Q: What does DFT (r2SCAN) give for Li$_{2}$B$_{4}$O$_{7}$ (I4$_{1}$cd)?
A: The magnetic moment per formula unit is 0.00 μB.

Task: estimate the r2SCAN+U+rVV10 result for Li2FeCl4 (Imma).
Answer: magnetic moment per formula unit 0.00 μB